compound, space group, case, method, result, measured
tetragonal BaSrCu4O4, #119, -, DFT (r2SCAN), formation energy -1.50 eV/atom, -
Cs2PdF5, P4/mmm, -, DFT (r2SCAN), magnetic moment 0.00 μB/atom, -
perovskite CaSnO3, -, -, DFT (r2SCAN), formation energy -2.42 eV/atom, -
GaSiP, Imm2, -, hybrid DFT (HSE06), formation energy -0.30 eV/atom, -
WNi, Pm-3m, on the lattice of WMo, optB88-vdW, "density of states within about 0.2 eV of the Fermi level 1.633 states/eV per atom; mean Fermi velocity 2.757 10⁵ m/s; largest spin moment on one atom 0.000 μB; Drude plasma energy (mean over directions) 5.232 eV; resistivity times mean free path, ρλ (mean over directions) 6.918 10⁻¹⁶ Ω m²", -
monoclinic CaBeC, #14, -, r2SCAN+rVV10, density 2.66 g/cm³; cohesive energy 4.76 eV/atom, -
tetragonal BaBe2P2, #139, -, r2SCAN+rVV10, volume 17.9 Å³/atom, -
monoclinic Cd3ZnSe4, #6, +1.6% strain applied along the [100] axis, PBEsol+D3(BJ), calculated smallest direct gap 0.469 eV, -
orthorhombic MgIn2Te3, #71, -, r2SCAN+rVV10, least plasma energy over polarisations 3.50 eV; share of sunlight that a flat surface absorbs 53 %; plasmonic quality −ε1/ε2 at 1064 nm 1.57; reflectance at 1064 nm 55 %; transmittance of daylight through a film 10 nm thick 34 %; contrast of the reflectance between polarisations at 1064 nm 73 points, -
NaV2WO8, P2, -, r2SCAN+U, density 5.24 g/cm³, -
monoclinic Tl2TeI6, #14, -, DFT (r2SCAN), density 5.64 g/cm³; energy above competing phases -32 meV/atom; cohesive energy 2.00 eV/atom, -
zincblende BeSe, -, -, PBE0@PBE, calculated band gap 4.11 eV, band gap 4.2 eV
hexagonal MnNiBe, #194, -, DFT (r2SCAN), density 6.48 g/cm³; cohesive energy 4.10 eV/atom; states at Fermi level 0.32 per eV per atom, -
monoclinic YAu9, #12, -, DFT (r2SCAN), bulk modulus 134 GPa, -
CeZr2O6, P42/nmc, -, DFT (r2SCAN), shear modulus 65 GPa; Young's modulus 174 GPa, -
tetragonal InAlP2, #115, -2.4% strain applied along the [100] axis, DFT (PBE), volume 23.2 Å³/atom, -